{"compound": "Ag2HgSnTe4", "space_group": "I-4", "method": "Boltzmann transport with scattering in proportion to the density of states (r²SCAN's bands fitted to HSE06's, with spin-orbit coupling)", "thermoelectric power for 10²⁰ electrons/cm³ at 300 K assuming a relaxation time inversely proportional to the density of states [μV K⁻¹]": 47, "thermopower at p = 10²⁰ cm⁻³ and T = 300 K with a scattering rate proportional to the density of states [μV K⁻¹]": 50}